Simulation summary

According to MACE-MPA-0 (machine-learned potential), Ti5Mo4Ir (space group P4/mmm) (remark: without LO-TO splitting) has a top zone-centre optical mode of 262 1/cm.
According to DD-RSH-CAM, a S atom occupying a Br lattice site (S_Br) in C12H18Br4 (space group Cc) (Wyckoff site 4a, x = 0.29, y = 0.46, z = 0.64) has a charge-state transition level (+/0) referenced to the VBM of 0.84 eV, a charge-state transition level (+/0) under the CBM of 6.39 eV, a charge-state transition level (0/−) referenced to the VBM of 3.99 eV and a charge-state transition level (0/−) under the CBM of 3.24 eV.
At the r2SCAN meta-GGA level, AlAgGeS4 (space group I-4) shows an electronic part of the relative permittivity (ε_el) of 5.28, an ionic dielectric constant of 2.54, a n of 2.30, a birefringence Δn of 0.004, a below-bandgap Fresnel reflectance of 0.155 and an electronic part of the polarisability (α_el) of 22.3 Å³ per formula unit.
According to rVV10, C5H4I2OS2 (space group C2/c) has a cell volume per atom of 15.9 Å³ per atom.
According to r²SCAN+U, FeAs2O6 (space group C2/m) (T/K = 300) has a median phonon group velocity (heat-carrying modes, κ_max direction) of 3.2 km/s and a κ-weighted median phonon lifetime for transport along the most conductive direction of 11 ps.
At the r²SCAN+rVV10 level, Y2SnBi (space group Cmcm) shows a shear modulus of 34.9 GPa, a Young's modulus E of 88.6 GPa, a ν of 0.27, a density of 7.18 g cm⁻³, a bulk modulus of elasticity of 64.0 GPa and a universal anisotropic index of 1.9.
According to r²SCAN+rVV10, Rb2IF (space group P4/nmm) has an electron effective mass m_n* (density of states) of 0.40 m₀, an effective conduction band density of states (300 K) of 6.3e+18 cm^-3, a CB1–CB2 separation of 0.60 eV, a hole effective mass m_h* of 3.6 m₀, a valence band DOS mass of 7.8 m₀ and a N_V (300 K) of 5.4e+20 cm^-3.
At the r²SCAN+rVV10 with HSE06 band edges level, a Se vacancy defect (Vac_Se) in InZnAgSe3 (space group Cm) (Wyckoff 2a (0.5, 0, 0.27), at the chemical potential limit that most favors the defect) (remark: further charges may be stable) shows an energy of formation for net charge +2 with the electron chemical potential at the VBM of 1.55 eV and an energy of formation for net charge 0 with the electron chemical potential at the VBM of 1.52 eV.
At the r²SCAN with HSE06 band edges level, a N atom occupying an O lattice site (N_O) in ordered Hf0.75Zr0.25O2 (space group P1) (Wyckoff site 1a, x = 0.81, y = 0.75, z = 0.74) shows a ZPL (e⁻ capture at q = 0) of 4.15 eV, a lattice relaxation energy for electron capture by the 0 charge state of 1.29 eV, a mean energy of the phonons coupled to electron capture by a center of charge 0 of 54 meV, a lower bound on the HR factor for electron capture at charge 0 of 23.8, a classical NMP barrier (e⁻ capture, initial charge state 0) of 1.58 eV and a PL peak position for radiative electron capture by the 0 charge state of 2.86 eV.
At the r²SCAN+rVV10 level, In2MgBa2Sb4 (space group C2/m) (remark: metallic, and in good metals electrons carry most of the heat) shows a Pugh's ductility index (B/G) of 1.97, a v_l of 3.24 km/s, a transverse elastic wave velocity v_t of 1.78 km/s, a Debye velocity of 1.99 km/s, a Debye temperature T_D of 187 K and a κ_min of 0.38 W/(m K).
At the r2SCAN meta-GGA level, Ca2Pt3CuSi4 (space group P-4m2) shows a bulk modulus B_0 of 131 GPa.
According to PBEsol + spin-orbit coupling, rutile-type IrO2 has a temperature coefficient of resistivity at 300 K of 0.55 % per K, a 77 K resistivity of 0.69 μΩ cm, a ρ_wire (8 nm, 300 K, best of three axes) of 24 μΩ cm, a current-weighted carrier mean free path ℓ (300 K) of 12 nm, a Drude relaxation time at 300 K of 35 fs and an electronic heat conductivity λ_e at 300 K by the Wiedemann–Franz–Lorenz law of 59 W/(m K).
At the DFT (PBEsol) level, Sr3HfFe2O9 (space group P4/mmm) shows a magnetic moment per atom of 0.44 Bohr magnetons per atom.
According to r2SCAN meta-GGA, Al3Pt4Ca2 (space group Cmce) has a resistivity–mean free path product along the worst axis of 21.7 ×10⁻¹⁶ Ω m².
According to r2SCAN meta-GGA, Al2Cu4MnMg (space group I41/amd) has a main component V_zz of the EFG tensor at Mg of -0.17 ×10²¹ V/m², an asymmetry parameter η of the Mg EFG tensor of 0.75, a Mg NQCC (absolute value) of 0.827 MHz, a highest nuclear quadrupole resonance frequency of magnesium of 0.228 MHz, a main component V_zz of the EFG tensor at Mn of -0.43 ×10²¹ V/m² and an asymmetry parameter η of the Mn EFG tensor of 0.81.
According to PET-OMat-S (machine-learned potential), Mn2CoPt9 (space group P-3m1) (remark: not the ground state) has a wavenumber of the lowest-lying optical phonon at the Brillouin zone centre (negative if imaginary) of 63.55 1/cm.
At the r2SCAN meta-GGA level, GaCu2Sc6 (space group Immm) shows an average vacancy-set energy of 1.03 eV.
At the HSE06 hybrid DFT level, IrMo4 (space group I4/m) (remark: without LO-TO splitting) shows a top zone-centre optical mode of 242 1/cm.
According to HSE06 + spin-orbit coupling, electrons in the conduction band of LiNaSe (space group Pnma) has a thermoelectric power at 900 K and a carrier density of 1e+18 cm⁻³ of -458 μV/K, a thermoelectric power at 900 K and a carrier density of 1e+19 cm⁻³ of -265 μV/K and a thermoelectric power at 900 K and a carrier density of 1e+20 cm⁻³ of -102 μV/K.
At the r2SCAN meta-GGA level, SnRuU (space group P-62m) shows a shear modulus of 47.4 GPa, a Young's modulus E of 127 GPa, a ν of 0.34, a density of 12.2 g cm⁻³, a bulk modulus of elasticity of 134 GPa and a universal anisotropic index of 0.19.
According to r2SCAN meta-GGA, InAu6O8Cl (space group Fm-3m) has a σ_abs/V for a small spherical nanoparticle in water at λ = 400–700 nm of 6.1 μm²/μm³ and a σ_abs/V for a small spherical nanoparticle in water at λ = 700–1350 nm of 17 μm²/μm³.
At the r2SCAN meta-GGA level, the tetragonal V2O5P (1 0 2) surface shows a surface energy per unit area of 1.24 J/m^2.
According to r²SCAN+rVV10, CrHgPb2O6 (space group P-1) has a bulk modulus B_0 of 34 GPa.
At the DFT-LDA level, MoTi4S5Se5 (space group P3m1) shows a calculated bandgap energy of 0.00 eV.
At the r2SCAN meta-GGA level, ErAu4 (space group I4/m) shows a n(Er 5d) per atom summed over filled states of 2.4, a band center ε_5d − E_F of occupied Er states of -3.39 eV, a n(Au 5d) per atom summed over filled states of 9.7 and a band center ε_5d − E_F of occupied Au states of -4.67 eV.
According to r2SCAN meta-GGA, Ga4BaO7 (space group Pmn21) has a n(O 2p) per atom summed over filled states of 5.0 and a mean energy of the filled oxygen 2p states measured from the valence band edge of -1.86 eV.
According to r2SCAN meta-GGA, γ-MoC (space group P-6m2) (ε_biax = +3% in the (10-10) plane) has a calculated bandgap energy of 0.00 eV. Measurements on unstrained MoC (phase not stated) find a band gap of 0 eV (a metal, no gap).
At the r²SCAN with HSE06 band edges level, largely disordered Be3Zr/a-HfO2, interfacial oxygen 4.5 nm⁻² (remark: a learned potential made the glass; doubtful) shows an E_F − E_v at the interface of 4.441 eV.
At the DFT (PBEsol) level, the Hf3YN5 (1 3 1) surface (space group Cmcm) shows a surface energy per unit area of 1.78 J/m^2.
According to r2SCAN meta-GGA, Zn11Sc3 (space group Immm) has an avg. Bader charge (Sc) of 1.55 e and an avg. Bader charge (Zn) of -0.42 e.
According to PET-OMat-S (machine-learned potential), Pd7V5 (space group C2/m) has a bulk modulus B_0 of 173 GPa.
At the r²SCAN+rVV10 level, a NbAs2(001)/KO(111) stack (remark: this method failed a lab check: work of separation) shows a W_sep of 0.56 J/m^2.